Computed values

## (131)-oriented La5Ge6 surface (Cmmm)
r²SCAN results
surface energy σ: 0.74 J m-2

## (001)-oriented V4SbSe8 surface (F-43m), 10.2 Å film
r²SCAN results
surface energy σ: 0.17 J m-2

## (11-20)-oriented NaN3 surface (R-3m), 10.9 Å film
TM results
remark: doubtful: it includes the strain energy of another functional's geometry
surface energy σ: 0.27 J m-2

## (105)-oriented Be2PbSiP4 surface (I-4)
r²SCAN results
surface energy σ: 0.88 J m-2